At the MACE-MPA-0 (machine-learned potential) level, TaPt2 (Immm) (remark: doubtful: it relaxed to a cell whose proportions differ from the given one's by over 8%; without LO-TO splitting) shows a highest-frequency Γ mode without LO–TO splitting of 163 cm-1.
According to HSE06, F_O in magnesia (remark: at or just beyond a band edge in HSE06) has a transition level (+1/-1) above Ev of 6.85 eV and a transition level (+1/-1) below Ec of -0.31 eV.
At the r2SCAN level, FeCo2Sn3 (Pmma) (remark: metallic, and in good metals electrons carry most of the heat) shows a bulk-to-shear modulus ratio of 1.93, a P-wave velocity VP of 4.53 km s⁻¹, a shear wave velocity of 2.51 km s⁻¹, an average sound velocity of 2.79 km s⁻¹, a Debye temperature (ΘD) of 320 K and a minimum lattice thermal conductivity κ_min of 0.79 W/m-K.
According to r²SCAN+rVV10, Cs2PaNpSe4 (cesium protactinium neptunium selenide) (P2/m) has a N_6d(EF) of Pa in states/(eV·Pa atom) of 0.40, a N_5f(EF) of Pa in states/(eV·Pa atom) of 1.29, a N_6d(EF) of Np in states/(eV·Np atom) of 0.42, a N_5f(EF) of Np in states/(eV·Np atom) of 0.21 and a N_4p(EF) of Se in states/(eV·Se atom) of 0.037.
According to r2SCAN, ZrPdSi (zirconium palladium silicide) (P2_1/m) has a mean interband ε″ (800–2500 nm) of 23.
According to r²SCAN+rVV10, a randomly mixed alloy of SnSe1−xTex (x = 0.5) (Pnma) has a cell volume per atom of 29.9 A^3/atom.
According to r2SCAN, EuMoO4F (P2_1/c) has a one-dimensional rms displacement of Eu atoms at 0 K of 0.033 angstrom, a one-dimensional rms displacement of Mo atoms at 0 K of 0.035 angstrom, a one-dimensional rms displacement of O atoms at 0 K of 0.063 angstrom and a one-dimensional rms displacement of F atoms at 0 K of 0.065 angstrom.
At the r2SCAN level, W2Cr intermetallic (I4/mmm) shows a mean Bader atomic volume of tungsten of 16.3 Å3 and a mean Bader atomic volume of chromium of 10.9 Å3.